Calculated properties

GGA-PBEsol run on SnSi3O8 (#5) finished: cell volume V = 371.1 Å³, number of formula units Z = 2, volume per atom = 15.46 Å³
r2SCAN+U run on MnSn2O6 (#136) finished: volume of the unit cell = 200.5 Å³, number of atoms in the cell = 18, volume per atom = 11.14 Å³
PET-MAD-S 1.6+D3(BJ) (machine-learned potential) run on ordered W0.75Mo0.25SeTe (#25) finished: cell volume (12 atoms) = 280.6 Å³
r²SCAN run on Lu6MnTl2 (#189) finished: unit cell volume (Z = 1) = 234.2 Å³
r²SCAN run on UAuSn (#186) finished: volume of the conventional unit cell = 147.7 Å³, number of formula units Z = 2
GGA-PBEsol run on CaSnF6 (#225) finished: unit cell volume = 596.9 Å³, number of formula units Z = 4
rev-vdW-DF2 run on ZrNb2MoS8 (#8) finished: conventional cell volume = 470.5 Å³, number of formula units Z = 2, volume per atom = 19.60 Å³
r²SCAN run on YAlCO (#166) finished: unit cell volume (hexagonal axes, Z = 6) = 320.4 Å³, volume per atom = 13.35 Å³
GGA-PBEsol run on Mn2CoFeGe2 (#187) finished: unit cell volume = 70.63 Å³, number of formula units Z = 1
HSE06+D3 run on KC2N2 (#71) finished: unit-cell volume (20 atoms) = 278.6 Å³
GGA-PBEsol run on Hf6C (#162) finished: cell volume V (Z = 1) = 136.9 Å³, volume per atom = 19.55 Å³
PET-MAD-S 1.6 (machine-learned potential) run on BeHg2Te3 (#156) finished: unit cell volume (Z = 1) = 186.5 Å³
r2SCAN+SOC run on Ga5P2AsBi2 (C2) finished: volume of the unit cell = 496.6 Å³, number of atoms in the cell = 20, volume per atom = 24.83 Å³
r²SCAN run on InGa3P3Bi (#160) finished: volume of the unit cell (hexagonal axes, Z = 3) = 581.6 Å³, volume per atom = 24.23 Å³
r2SCAN+rVV10 run on Rb2CeScSe4 (P2/m) finished: cell volume V = 240.6 Å³, number of atoms in the cell = 8
MACE-MPA-0 (machine-learned potential) run on Ga3P2As (P3m1) finished: cell volume V = 130.6 Å³, number of atoms in the cell = 6